formula  space group  theory  remark  result
α-aluminum trifluoride  -  PET-OMat-S+D3(BJ) (machine-learned potential)  -  cell volume (hexagonal axes) 265.1 Å³; number of formula units Z 6; volume per atom 11.05 Å³
Cd4NiO5  R-3m  PBE+U  -  cell volume (hexagonal axes, 30 atoms) 382.5 Å³
LaNi9Si2  I41/amd, tetragonal  r²SCAN  -  cell volume V (48 atoms) 590.4 Å³
Fe7Te2I10  C2/m  r²SCAN+U+rVV10  -  cell volume 1316 Å³; number of formula units Z 2
NaCl-type hafnium monocarbide  -  PBEsol  -  conventional cell volume (Z = 4) 97.66 Å³
Co2Al2Si  C2/m  r²SCAN  -  volume of the unit cell 126.6 Å³; number of formula units Z 2
manganese(II) telluride  P63/mmc, hexagonal  revPBE  doubtful: it relaxed to a cell whose proportions differ from the given one's by over 8%  unit cell volume 95.63 Å³; number of formula units Z 2
MgSr2Zn3  P-6m2, hexagonal  r²SCAN  -  volume of the unit cell 162.3 Å³; number of formula units Z 1; volume per atom 27.05 Å³
As2BaZn2  P-3m1, trigonal  r²SCAN  -  cell volume (5 atoms) 121.1 Å³
thallium trifluoride  R-3c, rhombohedral  PBE  -  unit cell volume (hexagonal axes, 24 atoms) 418.6 Å³
pyrochlore cadmium pyrotantalate  -  PBEsol  -  unit cell volume (88 atoms) 1123 Å³
F6HfMg  R-3, rhombohedral  r²SCAN  -  cell volume (hexagonal axes) 358.6 Å³; number of atoms in the cell 24
AsGaInP  Pmm2, orthorhombic  PET-OMat-S (machine-learned potential)  -  unit cell volume 100.3 Å³; number of atoms in the cell 4
ScTe6Tm3  Fdd2, orthorhombic  r²SCAN  -  unit cell volume (80 atoms) 2626 Å³
Na2W4O13  P-1  r²SCAN  -  cell volume 506.2 Å³; number of atoms in the cell 38
Cu2HfSc  Fm-3m, cubic  r²SCAN  -  volume of the conventional unit cell (16 atoms) 268.8 Å³
ordered MgTe0.5Se0.5  P4/mmm, tetragonal  PBEsol  -  unit cell volume 92.47 Å³; number of atoms in the cell 4
ErSbO4  I-4m2  PBEsol  -  unit cell volume (12 atoms) 177.2 Å³; volume per atom 14.77 Å³
BeCu2  I4/mmm, tetragonal  PBEsol  -  cell volume V (Z = 2) 60.30 Å³
Ca2IrMg3  P63/mmc, hexagonal  r²SCAN+D3(BJ)  -  conventional cell volume (12 atoms) 272.5 Å³
Ga3NO3  Pm, monoclinic  r²SCAN  -  unit cell volume 359.2 Å³; number of atoms in the cell 28; volume per atom 12.83 Å³
CaPbZrHfO6  R3m  r²SCAN  -  unit cell volume (hexagonal axes, Z = 3) 426.0 Å³
L12 AuCu3  -  r²SCAN  -  cell volume V 52.08 Å³; number of formula units Z 1
Ba3Bi2O16P4  C2/c, monoclinic  r²SCAN  -  cell volume (Z = 4) 1480 Å³